[DFT-PBEsol] BaCaAsP in P3m1: unit cell volume (4 atoms) = 116.6 Å³
[DFT-PBEsol] P2 Pt1 Si1 in P-4m2: unit cell volume = 72.29 Å³, number of formula units Z = 1
[MACE-MPA-0 (machine-learned potential)] Co2Pt in Pnma: unit cell volume = 152.7 Å³, number of formula units Z = 4
[SevenNet-0 (machine-learned potential)] Hf2 N4 O1 S1 Ti2 in Amm2: unit cell volume = 345.0 Å³, number of atoms in the cell = 20
[hybrid DFT (HSE06)] chalcopyrite silver aluminum telluride: unit cell volume = 493.1 Å³, number of atoms in the cell = 16
[DFT-PBE] ZnSnBi2 in R3m: unit cell volume (hexagonal axes, Z = 3) = 433.8 Å³
[DFT (r2SCAN)] In1 Li1 Sn1 in P6_3mc: unit cell volume = 148.8 Å³, number of atoms in the cell = 6
[DFT-PBEsol] Cl4 Cs2 O2 Os1 in I4/mmm: unit cell volume = 507.9 Å³, number of formula units Z = 2, volume per atom = 28.22 Å³
[DFT-PBE] tetragonal zirconium dioxide: unit cell volume (6 atoms) = 68.66 Å³, volume per atom = 11.44 Å³
[PET-OMat-S (machine-learned potential)] Cu1 Mn1 Zr6 in Cmmm: unit cell volume (16 atoms) = 319.4 Å³, volume per atom = 19.97 Å³
[PET-OMat-S (machine-learned potential)] Si2SSe3 in C2: unit cell volume (24 atoms) = 640.5 Å³
[rev-vdW-DF2] strontium bromide (SrBr2) in P4_2/mnm: unit cell volume = 232.8 Å³, number of atoms in the cell = 6
[DFT-PBEsol] nickel phosphorus trisulfide (NiPS3) in C2/m: unit cell volume (20 atoms) = 363.4 Å³
[DFT-PBEsol] Au3 In5 Sn1 in Imm2: unit cell volume (18 atoms) = 424.4 Å³, volume per atom = 23.58 Å³
[DFT-PBE] Fe9 Si2 Ti7 in R-3m: unit cell volume (hexagonal axes, Z = 3) = 704.7 Å³, volume per atom = 13.05 Å³
[DFT (r2SCAN)] Al1 Mg2 Tm3 in P4/mmm: unit cell volume = 148.5 Å³, number of formula units Z = 1